Calculated properties

r²SCAN predicts that P$_{5}$S$_{3}$U$_{4}$ in I4mm has a cell volume of 483.4 Å³ and a number of atoms in the cell of 24.
DFT-LDA gives TeZr in P-6m2 a cell volume of 45.91 Å³ and a number of formula units Z of 1.
GGA-PBEsol predicts that Zr4Sc2GaTe2 in Amm2 has a cell volume of 378.9 Å³ and a number of atoms in the cell of 18.
r²SCAN+U gives CaF$_{6}$Mn in R-3 a cell volume (hexagonal axes, Z = 3) of 331.9 Å³.
r²SCAN+U+rVV10 gives Cl$_{5}$FeRb$_{3}$ in I422 a cell volume of 1065 Å³ and a number of formula units Z of 4.
r²SCAN gives Ba$_{2}$CaO$_{6}$Pd$_{3}$ in Fmmm a cell volume (Z = 8) of 1510 Å³ and a volume per atom of 15.73 Å³.
EAM (force field) predicts that CoFe in R-3m has a cell volume (hexagonal axes, 6 atoms) of 67.76 Å³.
r²SCAN predicts that Cd3Sn in R-3m has a cell volume (hexagonal axes) of 280.7 Å³ and a number of formula units Z of 3.